{"compound": "Fe₅Co₆Al", "space_group": "Immm", "method": "r2SCAN meta-GGA", "conventional cell volume (Z = 2) [Å³]": 274.8, "volume per atom [Å³]": 11.45}
{"compound": "Mg₄Pt₃In", "space_group": "P4/mmm", "method": "DFT (PBEsol)", "conventional cell volume [Å³]": 133.3, "number of atoms in the cell": 8}